Computed values

Formula & Space group & Case & expt. & Method & Remark & Calculated band gap [eV] \\
\hline
Mg2YSbO6 & R-3 & on the lattice of Mg2BiSbO6 & - & HSE06 & - & 5.26 \\
ZnAu & Pmma, No. 51 & - & ZnAu (CsCl type, Pm-3m): band gap 0 eV (a metal, no gap) & HSE12 & doubtful & 0.00 \\
Ca5Ir3O12 & P-62m & - & - & HSE06 & - & 0.00 \\
Cs3Ag2CdBr9 & P-3m1 & - & - & HSE06 & - & 0.00 \\